First-principles data

With DFT (PBEsol), we obtain for SrZn5 (P6/mmm) a third-law entropy at 298.15 K of 240.06 J/(mol K).

With PET-OMAD-S (machine-learned potential), we obtain for rock salt CaS a linear CTE α_avg (300 K) of 12.15 10⁻⁶/K, a mean Gruneisen parameter ⟨γ⟩ (300 K) of 1.290, a constant-pressure heat capacity (Cp) at 300 K of 46.78 J/(mol K) and a third-law entropy at 298.15 K of 56.72 J/(mol K). In the lab, CaS (Fm-3m) shows a linear thermal expansion coefficient of 17 10⁻⁶/K (rock salt, 298 K), a heat capacity of 47.4 J/(mol K) (single crystal, 298 K) and a standard entropy of 56.5 J/(mol K) (B1, 298 K).

With DFT (PBEsol), we obtain for Br4K2Pd (No. 123) a lowest ω_opt(Γ) (< 0 if imaginary) of 47.05 cm⁻¹, a linear CTE α_avg (300 K) of 47.37 10⁻⁶/K, a linear thermal expansivity normal to the c-axis at 300 K of 34.20 10⁻⁶/K, a linear thermal expansion coefficient parallel to the c axis at 300 K of 73.72 10⁻⁶/K, a mean Gruneisen parameter ⟨γ⟩ (300 K) of 1.417 and a constant-pressure heat capacity (Cp) at 300 K of 179.90 J/(mol K).

With DFT (PBEsol), we obtain for bcc Ta a linear CTE α_avg (300 K) of 6.458 10⁻⁶/K, a mean Gruneisen parameter ⟨γ⟩ (300 K) of 1.712, a constant-pressure heat capacity (Cp) at 300 K of 25.41 J/(mol K) and a third-law entropy at 298.15 K of 41.36 J/(mol K). In the lab, Ta (Im-3m) shows a linear thermal expansion coefficient of 6.5 10⁻⁶/K (at STP), a Grüneisen parameter of 1.75 (bcc), a heat capacity of 25.4 J/(mol K) (298 K) and a standard entropy of 41.48 J/(mol K) (298.15 K).

Calculations on Ge3LaRh (No. 107) with PBEsol, quasi-harmonic to first order, at constant pressure, with the electrons' part, if any yield a PBEsol specific heat at constant pressure at 300 K of 121.5 J/(mol K).

With DFT (PBEsol), we obtain for AuCu3-type LuPd3 a lowest ω_opt(Γ) (< 0 if imaginary) of 116.5 cm⁻¹, a linear CTE α_avg (300 K) of 11.36 10⁻⁶/K, a mean Gruneisen parameter ⟨γ⟩ (300 K) of 2.144, a constant-pressure heat capacity (Cp) at 300 K of 100.12 J/(mol K) and a third-law entropy at 298.15 K of 155.08 J/(mol K).

With DFT (PBEsol), we obtain for OsRu2Ti3 (No. 164) a linear CTE α_avg (300 K) of 6.071 10⁻⁶/K, a mean Gruneisen parameter ⟨γ⟩ (300 K) of 1.680, a constant-pressure heat capacity (Cp) at 300 K of 138.24 J/(mol K) and a third-law entropy at 298.15 K of 159.30 J/(mol K).

Calculations on LaRuSi2 (No. 11) with PBEsol, quasi-harmonic to first order, at constant pressure, with the electrons' part, if any yield a PBEsol specific heat at constant pressure at 300 K of 91.6 J/(mol K).